Simulation summary

Q: What does r²SCAN give for Sr5(PO4)3F (P63/m) (at 300 K)?
A: The lattice contribution to the thermal conductivity along a within one grain of size 100 nm is 1.1 W/mK, the single-grain lattice thermal conductivity κl (b axis, 100 nm grain) is 1.1 W/mK and the c-axis lattice thermal conductivity of a single 100 nm grain is 1.2 W/mK.

Task: estimate the r²SCAN result for triclinic CuV3O8 (P-1) (at 300 K).
Answer: lattice contribution to the thermal conductivity along a within one grain of size 100 nm 5.4 W/mK, single-grain lattice thermal conductivity κl (b axis, 100 nm grain) 4.6 W/mK and c-axis lattice thermal conductivity of a single 100 nm grain 3.9 W/mK

Task: estimate the r²SCAN result for orthorhombic Ni4B3 (Pnma) (at 300 K) (remark: metallic, and in good metals electrons carry most of the heat; the lattice part leaves out scattering by electrons, so may be too high).
Answer: lattice contribution to the thermal conductivity along a within one grain of size 100 nm 4.9 W/mK, single-grain lattice thermal conductivity κl (b axis, 100 nm grain) 6.3 W/mK and c-axis lattice thermal conductivity of a single 100 nm grain 5.6 W/mK

Task: estimate the r²SCAN result for triclinic K3GeO3(NH2) (P-1) (at 300 K).
Answer: lattice contribution to the thermal conductivity along a within one grain of size 100 nm 1.4 W/mK, single-grain lattice thermal conductivity κl (b axis, 100 nm grain) 1.5 W/mK and c-axis lattice thermal conductivity of a single 100 nm grain 1.2 W/mK

Task: estimate the r²SCAN result for tetragonal MnGa2Se4 (I-4) (at 600 K).
Answer: lattice contribution to the thermal conductivity along a within one grain of size 100 nm 1.7 W/mK, single-grain lattice thermal conductivity κl (b axis, 100 nm grain) 1.7 W/mK and c-axis lattice thermal conductivity of a single 100 nm grain 2.5 W/mK

Q: What does r²SCAN+rVV10 give for tetragonal BaTe3 (P-421m) (at 300 K)?
A: The lattice contribution to the thermal conductivity along a within one grain of size 100 nm is 0.62 W/mK, the single-grain lattice thermal conductivity κl (b axis, 100 nm grain) is 0.62 W/mK and the c-axis lattice thermal conductivity of a single 100 nm grain is 0.83 W/mK.

Q: What does r²SCAN give for monoclinic ZnRuO4 (P2/c) (at 300 K)?
A: The lattice contribution to the thermal conductivity along a within one grain of size 100 nm is 3.4 W/mK, the single-grain lattice thermal conductivity κl (b axis, 100 nm grain) is 2.6 W/mK and the c-axis lattice thermal conductivity of a single 100 nm grain is 5.8 W/mK.

Task: estimate the r²SCAN result for monoclinic CdAl4O7 (C2/c) (at 300 K).
Answer: lattice contribution to the thermal conductivity along a within one grain of size 100 nm 4.7 W/mK, single-grain lattice thermal conductivity κl (b axis, 100 nm grain) 3.9 W/mK and c-axis lattice thermal conductivity of a single 100 nm grain 7.0 W/mK

Q: What does r²SCAN+U give for rhombohedral Ga2CrVO6 (R3) (at 600 K)?
A: The lattice contribution to the thermal conductivity along a within one grain of size 100 nm is 3.6 W/mK, the single-grain lattice thermal conductivity κl (b axis, 100 nm grain) is 3.6 W/mK and the c-axis lattice thermal conductivity of a single 100 nm grain is 3.9 W/mK.

Q: What does r²SCAN+rVV10 give for monoclinic Zr2TeS3 (C2/m) (at 600 K)?
A: The lattice contribution to the thermal conductivity along a within one grain of size 100 nm is 0.75 W/mK, the single-grain lattice thermal conductivity κl (b axis, 100 nm grain) is 3.2 W/mK and the c-axis lattice thermal conductivity of a single 100 nm grain is 2.0 W/mK.

Task: estimate the r²SCAN+U result for triclinic BaCrP2O7 (P-1) (at 600 K).
Answer: lattice contribution to the thermal conductivity along a within one grain of size 100 nm 1.9 W/mK, single-grain lattice thermal conductivity κl (b axis, 100 nm grain) 0.64 W/mK and c-axis lattice thermal conductivity of a single 100 nm grain 1.0 W/mK

Task: estimate the r²SCAN result for monoclinic NdTm3S6 (P21/m) (at 600 K).
Answer: lattice contribution to the thermal conductivity along a within one grain of size 100 nm 1.1 W/mK, single-grain lattice thermal conductivity κl (b axis, 100 nm grain) 1.9 W/mK and c-axis lattice thermal conductivity of a single 100 nm grain 1.4 W/mK